Simulation summary

Formula, Symmetry, Functional, Result
Cs4Mo5O15(P2O7), C2221, DFT (r2SCAN), "a-axis hole mass m_h,a 29 m0"
ordered Cs0.5K2.5OI, Cmmm, r²SCAN+rVV10, "m_h* along b 0.53 m0; m_h* along c 11 m0; a-axis hole mass m_h,a 13 m0"
C4H10Cu2I2N2, C2/c, r²SCAN+rVV10, hole mass along an axis tilted 7° from [10−1] 2.5 m0; m_h* along b 2.9 m0; hole mass along an axis tilted 8° from [101] 5.1 m0
C16H13N3S2, P21, r²SCAN+rVV10, "m_h* along b 1.9 m0; a-axis hole mass m_h,a 9.6 m0"
LiTlSn2Br6, R3, r²SCAN+rVV10, basal-plane hole effective mass 0.45 m0; m_h* along c 0.43 m0
Ba4Cr2NbS9, P321, DFT (r2SCAN), basal-plane hole effective mass 15 m0; m_h* along c 0.54 m0
SrCa2IrO5, Immm, DFT (r2SCAN), "a-axis hole mass m_h,a 0.18 m0; m_h* along b 4.1 m0"
RaV2(P2O7)2, P-1, r²SCAN+U, effective hole mass along a direction 3 degrees from the crystallographic b axis 2.1 m0; hole mass 19° off the ab-plane normal 7.5 m0
BiMn(BO3)2, P-1, r²SCAN+U, hole effective mass at 19° from the a* axis 0.82 m0; effective hole mass along a direction 10 degrees from the crystallographic b axis 2.5 m0; hole mass along an axis tilted 8° from [10−1] 4.0 m0
C6H4CuNO2, Fdd2, r²SCAN+rVV10, "a-axis hole mass m_h,a 2.1 m0; m_h* along c 7.1 m0"
TlOCl, Pmmn, r²SCAN+rVV10, "m_h* along b 0.93 m0; a-axis hole mass m_h,a 3.4 m0; m_h* along c 20 m0"
NiScF6, R-3, r²SCAN+U, basal-plane hole effective mass 5.3 m0; m_h* along c 4.5 m0